DFT results

1. Hf3NiRhAuAl3 in P-6: r2SCAN states at Fermi level with spin-orbit coupling 0.22 per eV per atom
2. CaCuSb2 in P4/nmm: r2SCAN states at Fermi level with spin-orbit coupling 0.41 per eV per atom